{"compound": "Sn5La2Ge", "space_group": "I4mm", "method": "r2SCAN", "volume of the unit cell [Å³]": 433.4, "number of formula units Z": 2}
{"compound": "La2CF2", "space_group": "P-3m1", "method": "r²SCAN+SOC", "volume of the unit cell (5 atoms) [Å³]": 91.17}
{"compound": "LaAl3", "space_group": "P-62m", "method": "r2SCAN", "volume of the unit cell [Å³]": 460.6, "number of formula units Z": 5}
{"compound": "Li2CaIn", "space_group": "Fm-3m", "method": "r2SCAN", "volume of the unit cell [Å³]": 353.0, "number of formula units Z": 4}
{"compound": "Nb2WCN2", "space_group": "Cm", "method": "PBE", "volume of the unit cell (Z = 4) [Å³]": 260.0}
{"compound": "SnHfGe2", "space_group": "R3m", "method": "PBEsol", "volume of the unit cell (hexagonal axes, Z = 6) [Å³]": 537.7}
{"compound": "Heusler FeCo2Ge", "space_group": "Fm-3m", "method": "PBE", "volume of the unit cell (16 atoms) [Å³]": 188.8}
{"compound": "Au17Ba2", "space_group": "R-3m", "method": "r2SCAN", "volume of the unit cell (hexagonal axes, 57 atoms) [Å³]": 1163}
{"compound": "NbSiO4", "space_group": "P1", "method": "r2SCAN", "volume of the unit cell (72 atoms) [Å³]": 887.0, "volume per atom [Å³]": 12.32}
{"compound": "orthorhombic Ba2SiO4", "space_group": "Pnma", "method": "rev-vdW-DF2", "volume of the unit cell [Å³]": 445.5, "number of atoms in the cell": 28, "volume per atom [Å³]": 15.91}
{"compound": "WFe2Cu2S5", "space_group": "P-1", "method": "r²SCAN+rVV10", "volume of the unit cell [Å³]": 1386, "number of atoms in the cell": 80}
{"compound": "InAlSc2", "space_group": "Fm-3m", "method": "r²SCAN+SOC", "volume of the unit cell (16 atoms) [Å³]": 333.0, "volume per atom [Å³]": 20.81}